First-principles data

EAM (force field) gives AgCu3Pt8 (space group P-4m2, #115) a conventional cell volume of 179.3 Å³ and a number of formula units Z of 1.